Simulation summary

Task: estimate the r2SCAN meta-GGA result for Pd5Ni7 [Cmmm].
Answer: volume per atom 13 Å3/atom

Task: estimate the HSE06 with spin–orbit coupling result for InAsSe3 [C2/m, No. 12].
Answer: Seebeck coefficient at zero doping and T = 600 K -312 μV K⁻¹ and Seebeck coefficient at zero doping and T = 900 K -231 μV K⁻¹

Q: What does r2SCAN+rVV10 give for the (101) surface of Ni3CdZn4 [I-42m, No. 121] (NSP calculation) (remark: perhaps lowered by a distortion)?
A: The E_surf is 0.3 J/m^2.

Task: estimate the r2SCAN meta-GGA result for perovskite NdScO3.
Answer: average electron effective mass 1.90 mₑ